| Compound | Symmetry | Case | Method | Remark | κl,avg (HSE06, T = 300 K) [W m⁻¹ K⁻¹] | Lowest directional lattice thermal conductivity at 300 K from the Boltzmann transport equation with HSE06 [W m⁻¹ K⁻¹] | κL anisotropy (max/min) at 300 K from the HSE06 phonon BTE |
|---|---|---|---|---|---|---|---|
| zinc manganese tungsten nitride (ZnMn₂WN₄) | I4̄2m | temperature: 300 | Boltzmann equation in the hybrid HSE06 | without scattering by spins | 30.4 | 26.42 | 1.23 |